Simulation summary

Q: What does DFT-HSE06 give for the (10-10) surface of NiSc7Br12 [R-3] (ending in Br over Br, Br, Sc, Br, Sc, Br, ScBr and NiSc, from the bulk band edges)?
A: The surface electron affinity is 3.36 eV.

Q: What does DFT-HSE06 give for a (100)-oriented ErSF surface [P4/nmm] (top layer ErSF, then ErSF, from the bulk band edges) (remark: 4f levels left out)?
A: The surface electron affinity is 3.92 eV.

Q: What does r2SCAN+U give for a (111̄)-oriented NaVSi₂O₆ pyroxene surface (top layer NaO, then Si, from the bulk band edges)?
A: The surface electron affinity is 3.85 eV.

Task: estimate the r2SCAN+rVV10 result for the (100) facet of caesium tetrachlorozincate (Cs₂ZnCl₄) [Pnma] (top layer Cs, then 2 Cl, Cl, Zn and Cs, from the bulk band edges).
Answer: surface electron affinity 1.74 eV

Task: estimate the DFT-HSE06 result for a (112)-oriented CuAu-I In₀.₅Al₀.₅As surface (top layer As, then InAl, from the bulk band edges).
Answer: surface electron affinity 3.87 eV

Task: estimate the DFT-HSE06 result for a (001)-oriented Magnéli phase Ti₉O₁₇ surface (top layer O, then Ti₂O, from the bulk band edges).
Answer: surface electron affinity 3.22 eV

Q: What does r2SCAN+rVV10 give for the (112) surface of Ba3ZrS5 [I4/mcm] (ending in half a plane of Ba4S2 over 2 S, from the bulk band edges)?
A: The surface electron affinity is 1.79 eV.

Q: What does r2SCAN+U give for a (100)-oriented CrSnGeO₆ surface [P4₂nm] (top layer 2 O, then O, from the bulk band edges)?
A: The surface electron affinity is 7.16 eV.

Measurements on Si (diamond, Fd-3m) find a surface electron affinity of 4.05 eV (300 K).
Task: estimate the DFT-r2SCAN result for a (110)-oriented type-I clathrate elemental silicon surface (top layer 2 Si, then 2 Si, Si and Si, from the bulk band edges).
Answer: surface electron affinity 3.93 eV

Task: estimate the DFT-HSE06 result for a (111̄)-oriented BiMoO₄F surface [C2/m] (top layer O, then Mo, O and 2 O, from the bulk band edges).
Answer: surface electron affinity 4.55 eV

Task: estimate the r2SCAN+U+rVV10 result for the (10-1) surface of Mo2NCl7 [P-1] (ending in half a plane of N over 2 Cl, 2 Cl, MoCl2, Mo, 2 Cl, Mo, MoCl2, 2 Cl, 2 Cl, 2 N, 2 Cl, 2 Cl, MoCl2 and Mo, from the bulk band edges).
Answer: surface electron affinity 6.30 eV

Task: estimate the DFT-HSE06 result for a (110)-oriented ThTe₂I₂ surface [C2/m] (top layer I, then Te, from the bulk band edges).
Answer: surface electron affinity 4.86 eV

Task: estimate the r2SCAN+rVV10 result for the (010) facet of yttrium oxide nitrate (YO(NO₃)) [Pcca] (top layer O, then N, from the bulk band edges).
Answer: surface electron affinity 5.01 eV

Q: What does DFT-r2SCAN give for a (100)-oriented BaIn₂O₄ surface [P2₁/c] (top layer O, then BaIn, from the bulk band edges)?
A: The surface electron affinity is 3.57 eV.

Task: estimate the r2SCAN+rVV10 result for a (001)-oriented Al₂BiSb surface [I4̄2d] (top layer a half layer of Al, then BiSb, from the bulk band edges).
Answer: surface electron affinity 3.78 eV

Q: What does DFT-HSE06 give for a (210)-oriented Rb₃BiSe₃ surface [P2₁3] (top layer Bi, then Rb, from the bulk band edges)?
A: The surface electron affinity is 1.67 eV.